Within DFT-HSE06, La₄O₄TeS (Cmmm, orthorhombic) is found to have a conduction-band effective mass of 0.55 m_e. Within DFT-r2SCAN, Mo₂O₄(P₂O₇) (Pnma, orthorhombic) is found to have a conduction-band effective mass of 3.60 m_e. Within DFT-r2SCAN, Pb₄CdS₂Te₃ (Cm, monoclinic) (under an applied pressure of 4 GPa) is found to have a conduction-band effective mass of 0.17 m_e. Within r2SCAN+rVV10, NpSnCl6 (R-3) is found to have a conduction-band effective mass of 5.00 m_e. Zn₂NiSeO₆ (C2/c, monoclinic) was studied in r2SCAN+U, where its conduction-band effective mass equals 0.33 m_e. Within DFT-r2SCAN, calcium magnesium arsenide (CaMg₅As₄) (P-3m1, trigonal) is found to have a conduction-band effective mass of 0.38 m_e. Within r2SCAN+rVV10, ZnSbI (Cmcm) is found to have a conduction-band effective mass of 0.22 m_e. Within r2SCAN+U, radium manganese thorium oxide (Ra₂MnThO₆) (Fm-3m, cubic) is found to have a conduction-band effective mass of 5.00 m_e. lanthanum stannate (La₂Sn₂O₇) (Fd-3m, cubic) ([001] axis strained uniaxially by -1%) was studied in DFT-r2SCAN, where its conduction-band effective mass equals 0.36 m_e. Within r2SCAN+U, beryllium nickel palladium oxide (BeNiPdO₄) (Imma, orthorhombic) is found to have a conduction-band effective mass of 0.73 m_e. rubidium potassium phosphide (RbK₂P) (Fm-3m, cubic) was studied in DFT-r2SCAN, where its conduction-band effective mass equals 0.19 m_e. Within DFT-r2SCAN, silver indium pyrophosphate (AgInP₂O₇) (P2₁/c, monoclinic) is found to have a conduction-band effective mass of 0.47 m_e.